Calculations on Au2Mn2O5 [C2/m, no. 12] with r²SCAN+U yield a volume of the unit cell of 488.9 Å³, a number of formula units Z of 4 and a volume per atom of 13.58 Å³.
With optB88-vdW, we obtain for SnCdSb2 [P3m1, no. 156] a volume of the unit cell (Z = 1) of 149.3 Å³.
Calculations on PtPdRu6Si4 [Pm] with DFT (PBEsol) yield a volume of the unit cell of 157.7 Å³ and a number of formula units Z of 1.
With r2SCAN meta-GGA, we obtain for Dy2Hg2Sn [Immm] a volume of the unit cell (10 atoms) of 256.3 Å³.